First-principles data

r2SCAN+U gives monoclinic FeP₂O₇ (Cc, no. 9) a volume per atom of 13 A^3/atom. DFT (r2SCAN) predicts that rhombohedral Sc₄CoRhCu₂ (R3̄m, no. 166) has a volume per atom of 17 A^3/atom. hybrid DFT (HSE06) gives orthorhombic InBiO₄ (Cmmm, no. 65) a volume per atom of 13 A^3/atom. MACE-MPA-0 (machine-learned potential) gives tetragonal Mn₄Fe₄Ni (I4/mmm, no. 139) a volume per atom of 12 A^3/atom. DFT (r2SCAN) gives trigonal BaSrPd₂Ga₂ (P3̄m1, no. 164) a volume per atom of 26 A^3/atom. DFT (r2SCAN) predicts that orthorhombic Pd₆Au₅Bi (Immm, no. 71) has a volume per atom of 17 A^3/atom. r2SCAN+rVV10 predicts that hexagonal AgTaTe₂ (P6₃mc, no. 186) has a volume per atom of 25 A^3/atom. DFT (r2SCAN) gives tetragonal Nd₂MgGe₂ (P4/mbm, no. 127) a volume per atom of 24 A^3/atom.